## W3Mo8 (C2/m), Ta substituting for Mo (site 4 of 4), 1 in 24
r2SCAN+SOC results
average DOS within approximately ±0.4 eV of the Fermi level: 0.514 states/eV per atom

## HfTiNiSi₂ (Pmc2₁)
PBEsol results
average DOS within approximately ±0.4 eV of the Fermi level: 0.503 states/eV per atom
Hill shear modulus: 102.7 GPa
Young's modulus (Voigt–Reuss–Hill average): 256.8 GPa
max. Γ phonon freq. (computed cell): 462.2 cm-1
mixing energy relative to Ti₂NiSi₂ and Hf₂NiSi₂ in the P4/mbm structure: 4.067 meV per atom
νH: 0.250

## Y₃N₂ (C2/m)
BLYP results
average DOS within approximately ±0.4 eV of the Fermi level: 0.427 states/eV per atom

## Ta₃Nb₄C₃N₄ (P3m1), N-site S (SN) (site 3 of 4), 25% S substitution
PBEsol results
average DOS within approximately ±0.4 eV of the Fermi level: 0.395 states/eV per atom

## FePt₃Ni₈ (P2/m), -3% biaxial strain parallel to (100)
PBEsol results
average DOS within approximately ±0.4 eV of the Fermi level: 1.323 states/eV per atom
spin polarisation in the vicinity of the Fermi level: -41.62 %
maximum atom-resolved spin moment: 2.842 μ_B
half-trace of the in-plane stress tensor (compression negative): -11.86 GPa

## ScRhAu2 (I-4m2), Pd substituting for Au (site 2 of 2), 1 in 16
HSE06 results
average DOS within approximately ±0.4 eV of the Fermi level: 0.341 states/eV per atom

## triiron tetraoxide (I4₁/amd), Fe-site Os (OsFe) (6-fold site), 1/12 substitution
BLYP results
average DOS within approximately ±0.4 eV of the Fermi level: 0.939 states/eV per atom
spin polarisation in the vicinity of the Fermi level: -40.80 %
net spin magnetic moment per cell: 47.23 μ_B
maximum atom-resolved spin moment: 3.871 μ_B

## Hf4MoC3N2 (R-3m), O substituting for N, 1 in 6
HSE06 results
average DOS within approximately ±0.4 eV of the Fermi level: 0.203 states/eV per atom